Within r²SCAN+D3(BJ), Sc2SiGeTe6 [R3] is found to have a unit-cell volume (hexagonal axes, 30 atoms) of 921.1 Å³.
Within r²SCAN, Ga2PtLa [Cmcm] is found to have a unit cell volume (Z = 4) of 340.4 Å³.